First-principles data

Compound & Symmetry & Method & Lattice vibrational free energy at 50 K [meV atom⁻¹] & Lattice vibrational free energy at 100 K [meV atom⁻¹] & Lattice vibrational free energy at 200 K [meV atom⁻¹] & Lattice vibrational free energy at 298 K [meV atom⁻¹] & Lattice vibrational free energy at 600 K [meV atom⁻¹] & Lattice vibrational free energy at 1000 K [meV atom⁻¹] \\
\hline
K2Hf2O5 & Pnna & r²SCAN & 55 & 52 & 39 & 18 & -86 & -280 \\
AcLaO$_{2}$Te & I4mm, tetragonal & r²SCAN & 38 & 33 & 14 & -16 & -147 & -379 \\
Ca$_{4}$Sb$_{2}$Te & I-42d, tetragonal & r²SCAN+rVV10 & 24 & 19 & -5 & -40 & -191 & -452 \\
As$_4$K$_8$Ti & Fd$\bar{3}$m & r²SCAN+rVV10 & 21 & 15 & -10 & -48 & -207 & -477 \\